We ran r2SCAN+rVV10 on Na3As (P63/m) and found that its mass per unit volume is 2.02 g/cm³, its cohesive energy is 2.09 eV per atom and its N(EF) is 0.027 per eV per atom. In experiments on Na3As (Na3As type, P63/mmc), the density is 2.37 g/cm³ (X-ray density).
We ran r2SCAN+rVV10 on C5H5N6NaO (P21/c) and found that its second-order elastic constant C44 is 2.6 GPa, its second-order elastic constant C55 is 4.5 GPa, its second-order elastic constant C66 is 11.5 GPa, its second-order elastic constant C15 is 2.0 GPa, its second-order elastic constant C25 is 0.6 GPa and its second-order elastic constant C35 is -0.9 GPa.
We ran r2SCAN meta-GGA on Zr2Ni (C2/m) and found that its optical absorption per unit volume of a small spherical particle in water between 400 and 700 nm is 14 μm²/μm³ and its optical absorption per unit volume of a small spherical particle in water between 700 and 1350 nm is 4.1 μm²/μm³.
When LiHTe (P21/m) is calculated with DFT (PBEsol) (remark: doubtful), the ⟨ε∞⟩ is 6.425 and the direction-averaged n(0) is 2.535.
When C6H6ClNO2 (P21/m) is calculated with r2SCAN+rVV10, the average on-site force constant of C is 834 N/m, the average on-site force constant of H is 226 N/m, the average on-site force constant of O is 487 N/m, the average on-site force constant of N is 902 N/m and the average on-site force constant of Cl is 45 N/m.
We ran HSE06 hybrid DFT on CsPrZnTe3 (Cmcm) (remark: 4f levels left out) and found that its calculated Eg^dir is 2.06 eV, its calculated electronic band gap Eg with SOC included is 1.79 eV and its calculated minimum direct band gap with spin-orbit coupling is 1.84 eV. Experiment gives it a band gap of 2.12 eV (orthorhombic, approximate).
We ran r2SCAN+rVV10 on a Ga2Te5(110) slab (I4/m) and found that its E_vac − E_VBM is 5.17 eV.
We ran PBEsol+D3(BJ) on C4H10F4GeS2 (P21/c) (pressure: 1.5 GPa) and found that its calculated minimum direct band gap is 4.580 eV.